crystal, symmetry, case, theory, remark, result
C16H9ClF3N3O2, "Pc, monoclinic", -, hybrid DFT (HSE06), -, calculated E_g 3.99 eV
Ru-Ni compound Ru5Ni, "R32, rhombohedral", "(10-10) slab, thickness t = 5.3 Å", hybrid DFT (HSE06), -, N(E) within ~0.2 eV of E_F 0.957 states/eV per atom
Sr2Zn2In4SnPb, P4mm, 2 + 2 superlattice, DFT-PBEsol, "doubtful: the k-mesh, or the interpolation on it, may be too coarse", N(E) within ~0.4 eV of E_F 0.302 states/eV per atom
hexagonal MoSe2 (0001)/SnSe (010) (Cmcm), -, -, r²SCAN+rVV10 with HSE06 band edges, -, hole barrier from MoSe2 into SnSe -0.91 eV; electron barrier from SnSe into MoSe2 0.00 eV
Mg3MnO4 (magnesium manganese oxide), "I4/mmm, tetragonal", -, GW (G0W0@r²SCAN), -, calculated minimum vertical gap between the valence and conduction bands 4.18 eV; calculated band gap with SOC 4.05 eV; VBM quasiparticle weight Z 0.74; quasiparticle weight at the conduction band minimum 0.84
Mg-Cd-Bi compound Mg2CdBi2, "P-4m2, tetragonal", -, DFT (r2SCAN), -, V/N 31.8 Å³/atom
Cd2HgMg2S5, R3m, -, MACE-MPA-0 (machine-learned potential), -, compression modulus 51 GPa
Ba-Au-Ag compound Ba3AuAg3, -, "slab model of the (100) surface, thickness: approx. 11 Å, indexing: ordered cell, substitution: Cd for outermost Ag", DFT-PBEsol, -, average nearest-neighbor distance 3.017 Å; height difference Δz between the highest and lowest atoms 9.767 Å; distance from a substituted site to the nearest host atom in the film 2.778 Å
Sr-Pt-Zn-Ga compound Sr2Pt4ZnGa3, "P-4m2, tetragonal", -, DFT (r2SCAN), -, reflectance at a wavelength of 450 nm 50 %; reflectance at a wavelength of 550 nm 58 %; reflectance at a wavelength of 633 nm 63 %; reflectance at a wavelength of 650 nm 63 %
juangodoyite Na2Cu(CO3)2, -, "(102) slab, terminated by NaO over O, from the bulk band edges", DFT (r2SCAN), -, surface electron affinity (EA) 4.50 eV
As1 Hf4 P2 Sb1, "P-6m2, hexagonal", -, DFT (r2SCAN), -, ε′(633 nm) 3.3; imaginary permittivity ε″ at 633 nm 15
Ba2MgPtO6 (barium magnesium platinum oxide), "Fm-3m, cubic", -, DFT (r2SCAN), -, highest ν_NQR(O) 2.05 MHz
TiCu2Al4, R-3m, -, MACE-MPA-0 (machine-learned potential), -, C44 67.18 GPa; VRH Poisson's ratio 0.269; longitudinal acoustic velocity (polycrystalline average) 6.630 km/s; polycrystalline transverse sound velocity 3.729 km/s; θ_D from elastic constants 500.9 K
CaPd4Sb2 (calcium palladium antimonide), "P4_2/mnm, tetragonal", -, DFT (r2SCAN), -, absolute value of the nuclear quadrupole coupling constant of palladium 42.5 MHz; highest ν_NQR(Pd) 12.6 MHz; V_zz at the Sb nucleus 8.56 ×10²¹ V/m²; Sb-site field-gradient asymmetry parameter 0.94; absolute value of the nuclear quadrupole coupling constant of antimony 112 MHz; highest ν_NQR(Sb) 30.0 MHz
Pb3ZrTi2O9, Pmm2, -, DFT (r2SCAN), -, calculated direct band gap with SOC 2.64 eV
C2 In1 P1 Ti4, "P-6m2, hexagonal", "Ti-site Mg (Mg_Ti) (site 2 of 2), 1/16 substitution", r²SCAN+D3(BJ)-ATM, -, N(E) within ~0.4 eV of E_F 0.464 states/eV per atom
MgZnTi2O6 (magnesium zinc titanium oxide), "C2/c, monoclinic", -, r²SCAN shifted to the HSE06 gap, -, n at 589 nm along the indicatrix axis 35° from the crystallographic c axis 1.96; refractive index at 589 nm for light polarized along b 2.03; refractive index n at 46° from [100] (λ = 589 nm) 2.09
BaAl2S4 (barium aluminum sulfide), "Ama2, orthorhombic", -, HSE06+BSE, -, binding energy E_b of the lowest-energy direct exciton 0.676 eV; refractive index at 589 nm including excitonic effects 2.279
Nb-Pt-Ga compound NbPt9Ga2, "P4/mmm, tetragonal", -, DFT (r2SCAN), -, V/N 15.2 Å³/atom
Sr3NbN3 (strontium niobium nitride), "Cmcm, orthorhombic", -, DFT (r2SCAN), -, G_H 38.92 GPa; polycrystalline Young's modulus (Hill) 99.21 GPa; VRH Poisson's ratio 0.275; longitudinal acoustic velocity (polycrystalline average) 5.173 km/s; polycrystalline transverse sound velocity 2.883 km/s
Ba1 O6 Pt1 Te1, "P312, trigonal", T = 300 K, DFT (r2SCAN), -, cubic force at classical thermal amplitudes (% of harmonic) 13; percent of heat-carrying phonon scattering due to four-phonon processes 6; percentage contribution of tunneling to thermal conductivity 2
CeRhSi3, I4mm, -, DFT (r2SCAN), -, unscreened Drude plasma frequency ħω_p 2.52 eV; lowest principal unscreened plasma frequency 2.32 eV; lowest plasmon excitation energy 16.18 eV; plasmonic quality factor −ε_1/ε_2 at 633 nm 0.02; percentage of solar radiation absorbed by an opaque slab 44 %; visible light transmittance of a 10 nm film 22 %
YIrCuSi2 (yttrium iridium copper silicide), "I-4m2, tetragonal", -, DFT (r2SCAN), -, average Bader volume of Y 14.6 Å³; average Bader volume of Ir 23.4 Å³; average Bader volume of Cu 13.0 Å³; average Bader volume of Si 14.7 Å³
Cr4AlB6, Cmmm, -, DFT (r2SCAN), -, enthalpy of formation -0.37 eV per atom